Calculated properties

compound	space group	system	functional	result
Au3Rh2Hf3	#189	-	r2SCAN meta-GGA	Im ε_inter at ħω = 3 eV 16; Im ε_inter at ħω = 5 eV 9.4
AlBa2GeP	#11	temp. 300 K	r2SCAN+rVV10	median group velocity of heat-carrying phonons along the direction of highest thermal conductivity 1.5 km/s; median phonon scattering time for heat-carrying modes in the direction of best heat conduction 10 ps
PtZr6Sb2	#189	-	r2SCAN, with independent particles	k_film(365 nm) 2.31; n (film, λ = 365 nm) 2.59
Cd4TeSe3	#25	-	r2SCAN+rVV10, without spin-orbit coupling, at 300 K	electron DOS mass 0.09 m_e; valence-band DOS effective mass 1.34 m_e
Ba3Sr2Nb4O15	P3m1	-	MS2	calculated direct band gap 3.126 eV
SnAg2SiTe4	#42	-	r2SCAN+rVV10	calculated hydrostatic deformation potential of the lowest direct gap (dE/d ln V) -1.06 eV; inverse volume compressibility 34.5 GPa
MoRh2Ba3O9	#194	-	r2SCAN meta-GGA	Pugh's ratio B/G 2.31; speed of longitudinal sound waves 5.69 km/s; shear wave velocity 2.98 km/s; average sound velocity 3.33 km/s; θ_Debye 417 K; minimum lattice thermal conductivity 1.1 W/(m·K)
AgCoGe	#62	-	r2SCAN meta-GGA	density 9.21 g cm⁻³; E_compound − E_competing phases 228 meV atom⁻¹; atomization energy per atom 3.67 eV/atom; DOS at EF 0.28 per eV per atom